First-principles data

La2MnPd4As3 (space group P-4m2) / r²SCAN / unsigned quadrupole coupling constant (QCC) of Mn: 11.0 MHz / highest pure quadrupole resonance frequency of manganese: 3.31 MHz
tetrapotassium cadmium hexachloride (K4CdCl6) (space group R-3c) / r2SCAN+rVV10 / effective mass of electrons in the (001) plane: 0.54 m0 / conduction-band effective mass along c: 0.52 m0